DFT results

a Mo<sub>4</sub>Cr<sub>3</sub>(100) slab [I4/mmm, No. 139] (7.5 Å slab) was studied in DFT (LDA), where its density of states within about 0.2 eV of the Fermi energy equals 1.049 states/eV per atom.

Within DFT-r2SCAN, the (100) surface of LaMg4Cu2 [P42/mnm] is found to have a surface energy σ of 0.99 J/m2.

SrIrSb [C2/m, No. 12] was studied in r²SCAN+rVV10, where its size of the Sb NMR quadrupolar coupling C<sub>Q</sub> equals 307 MHz and its highest nuclear quadrupole resonance frequency of antimony equals 90.8 MHz.

Ba<sub>2</sub>AgAuP<sub>2</sub> [P-6m2, No. 187] was studied in r²SCAN+rVV10, where its 450 nm reflectance equals 39 %, its 550 nm reflectance equals 46 %, its 633 nm reflectance equals 40 % and its 650 nm reflectance equals 39 %.

FrMg4Sb3 [P4/mmm] was studied in r²SCAN+rVV10, where its Mg–Sb nearest-neighbor distance equals 2.81 Å and its Fr–Sb nearest-neighbor distance equals 4.12 Å.

Cu<sub>2</sub>MgO<sub>4</sub> [I4<sub>1</sub>/a, No. 88] was studied in r²SCAN with spin–orbit coupling (remark: The undoped crystal's own electrons and holes change the coefficient by 10 μV/K or more up to 10¹⁸ per cm³ at 600 K and up to 10¹⁹ at 900 K, and the second set's often at heavier doping and lower temperature too. Those values, of which some even have their sign reversed, hang on the gap, and on giving electrons and holes the same relaxation time. r2SCAN usually makes a gap too narrow; The holes are so heavy that they may hop rather than move in bands, which the calculation assumes), where its intrinsic conductivity normalised by the relaxation time τ at 600 K equals 0.0019 ×10¹⁸ per Ω m s and its intrinsic conductivity normalised by the relaxation time τ at 900 K equals 0.060 ×10¹⁸ per Ω m s.

Within r²SCAN+rVV10, cubic zirconia(110) on monoclinic ScAl<sub>3</sub>N<sub>4</sub>(010) [wurtzite (11-20)] is found to have a work of separation W<sub>sep</sub> of 2.12 J/m2, a shortest nearest-neighbor distance across the interface of 1.76 Å and an interfacial dipole energy of -0.91 eV.

Within r²SCAN+rVV10 with HSE06 band edges, a Te antisite on the Si site in Ag<sub>2</sub>CdSiTe<sub>4</sub> [I-42m, No. 121] is found to have a zero-phonon line energy E<sub>ZPL</sub> for capture of an electron by the defect with charge +1 of 0.96 eV, a relaxation energy E<sub>rel</sub> (electron capture, initial charge +1) of 0.11 eV, a photoluminescence peak energy for radiative recombination of a conduction-band electron with the defect in charge state +1 of 0.85 eV and an emission linewidth at room temperature for electron capture by the +1 charge state of 0.18 eV.

Hf<sub>2</sub>Pt<sub>9</sub>Sn [P4/mmm, No. 123] was studied in DFT-r2SCAN, where its wavelength at the reflectance minimum equals 630 nm and its minimum reflectance of the dip equals 55 %.

monolayer tin monosulfide supported on iron(110) was studied in r²SCAN+rVV10 with HSE06 band edges (remark: the sheet didn't stay whole; this method failed a lab check: a barrier's change between two contacts, against spectra), where its electron barrier height equals 1.134 eV and its hole barrier height equals 1.004 eV.

Within r²SCAN+U+rVV10, KPb<sub>2</sub>MnBr<sub>8</sub> [P2/m, No. 10] is found to have a calculated SOC-corrected band gap of 0.00 eV.

Within DFT-r2SCAN, Ca<sub>4</sub>PdGa<sub>3</sub> [Pmm2, No. 25] is found to have a bulk elastic modulus of 41 GPa.

zinc-blende CdS [F-43m] was studied in r²SCAN50, where its calculated band gap E<sub>g</sub> equals 4.59 eV. In the lab, it shows a band gap of 2.4 eV (sphalerite).

An In antisite on the Ga site in InGaS<sub>3</sub> [Cmc2<sub>1</sub>, No. 36] (growth conditions most conducive to defect formation) was studied in r²SCAN+rVV10 with HSE06 band edges, where its formation energy E<sub>f</sub> of the defect with charge +2 for a Fermi level at the top of the valence band equals 0.05 eV, its formation energy E<sub>f</sub> of the defect with charge +1 for a Fermi level at the top of the valence band equals 0.04 eV, its formation energy E<sub>f</sub> of the defect with charge 0 for a Fermi level at the top of the valence band equals 0.15 eV and its formation energy E<sub>f</sub> of the defect with charge -1 for a Fermi level at the top of the valence band equals 3.39 eV.

Within DFT-r2SCAN, Ca<sub>2</sub>ZrIr<sub>4</sub>Ga<sub>3</sub> [P-4m2, No. 115] is found to have a resistivity–mean free path product along the worst axis of 30.8 ×10⁻¹⁶ Ω m².

Within DFT-r2SCAN, RhIr<sub>2</sub>Al<sub>4</sub> [R-3m, No. 166] is found to have a shear modulus μ of 83.6 GPa, an E-modulus of 219 GPa, a ν of 0.31, a crystal density of 9.57 g cm⁻³, a modulus of hydrostatic compression of 192 GPa and a universal anisotropy index A^U of 0.10.